Sc-Ir compound Sc₃Ir₂ (space group P3̄m1, #164) by r2SCAN => net magnetic moment 0.00 μB per formula unit
Sr₂PdN₂ (strontium palladium nitride) (space group Cmc2₁, #36) by HSEsol => net magnetisation per formula unit 0.00 Bohr magnetons
V₂Si (vanadium silicide) (space group Pnma, #62) by r2SCAN => magnetic moment per formula unit 0.00 μB
K₃CoZn₂F₉ (potassium cobalt zinc fluoride) (space group C2/m, #12) by r2SCAN (remark: another spin order may be lower) => total magnetic moment 3.0 μB per formula unit
Zr-Cd-In compound Zr₂Cd₃In₃ (space group Pmmm, #47) by r2SCAN => total spin moment per formula unit 0.00 μB
Fe-Co-Ni-Pd compound Fe₆Co₄NiPd (space group I4/mmm, #139) by PW91 (remark: another spin order may be lower) => total spin moment 24.68 μB per formula unit
LaSc₃O₆ (lanthanum scandium oxide) (space group P6₃/mmc, #194) by r2SCAN => magnetic moment per formula unit 0.00 μB
Ba-Ag-Bi compound BaAgBi (space group P6₃/mmc, #194) by PBE => total spin moment per formula unit 0.00 μB
Tl₂CoVF₇ (thallium cobalt vanadium fluoride) (space group Imma, #74) by r2SCAN (remark: another spin order may be lower) => magnetic moment 5.00 μB/formula unit
V-Mo-Cr compound V₃MoCr₄ (space group Pmmm, #47) by r2SCAN => magnetic moment 2.0 μB per formula unit
KAgTcCl₆ (potassium silver technetium chloride) (space group P3̄1c, #163) by r2SCAN+rVV10 => total spin moment 0.00 μB/formula unit
Li6AlTa24Se49 (space group Cm) by r2SCAN+D4 (remark: the magnetic order is undecided) => magnetic moment 1.07 μB per formula unit